DFT results

C2HfSi (P-4m2, No. 115), +1.5% biaxial strain in the (001) plane
functional: PBEsol
elastic Debye temperature: 356.1 K

CdZnSe2 (P-4m2)
functional: PBEsol
elastic Debye temperature: 220.2 K

GeMgS3 (R-3, No. 148)
functional: PBEsol
elastic Debye temperature: 393.5 K

GePdPt (I-4m2, No. 119)
functional: PBEsol
elastic Debye temperature: 249.1 K

GaInO6Sc2 (R3, No. 146)
functional: MACE-MPA-0 (machine-learned potential)
elastic Debye temperature: 545.9 K

Cu2Mg (P6/mmm, No. 191), on the lattice of LaCu2
functional: PBEsol
elastic Debye temperature: 170.8 K
observed: unstrained Cu2Mg (C15, Fd-3m): Debye temperature = 336 K (from elastic constants)

B8Mg3Sc (P6/mmm, No. 191)
functional: PBEsol
elastic Debye temperature: 1078 K

rutile-type silica, at 8 GPa
functional: PBEsol
elastic Debye temperature: 1191 K
observed: SiO2 (stishovite, P42/mnm) at ambient pressure: Debye temperature = 1217 K (298 K, from elastic constants, from room-temperature elastic moduli)

Ge2HfNb (P4/mmm, No. 123)
functional: PBEsol
elastic Debye temperature: 304.1 K

MgSc (R-3m, No. 166)
functional: PBEsol
elastic Debye temperature: 394.6 K

CsNa3I4 (Pm-3m)
functional: PET-OMAD-S (machine-learned potential)
elastic Debye temperature: 128.0 K

GaInN2 (P3m1, No. 156)
functional: PBEsol
elastic Debye temperature: 460.5 K

CMoNNb (P3m1, No. 156)
functional: PBEsol
elastic Debye temperature: 749.9 K

HgSSe2Zn2 (I-4m2, No. 119)
functional: PBEsol
elastic Debye temperature: 227.2 K

CNNbTi (P3m1, No. 156)
functional: r2SCAN
elastic Debye temperature: 755.5 K

F3Li2Na (Immm, No. 71)
functional: PET-MAD-S 1.6+D3(BJ) (machine-learned potential)
elastic Debye temperature: 605.1 K